DFT-LDA predicts that tetragonal ZrAl (space group #123) (remark: doubtful: it includes the strain energy of another functional's geometry) has an energy of mixing from Zr and Al in the Fm-3m structure of -478.6 meV/atom.